Calculated properties

According to r2SCAN, Li3CuTe2 in Ibam has an electron mass (along a) of 0.56 m_e, an electron mass (along c) of 0.83 m_e and an electron mass (along b) of 1.0 m_e.

According to r2SCAN+rVV10, Fe2FrTe3 in Cmcm has an electron mass (along c) of 2.0 m_e, an electron mass (along b) of 2.9 m_e and an electron mass (along a) of 3.8 m_e.